{"compound": "ScTi₅Fe₆", "space_group": "Immm, #71", "system": "57Fe Mössbauer spectrum", "method": "r2SCAN meta-GGA", "average isomer shift relative to α-Fe [mm/s]": -0.26}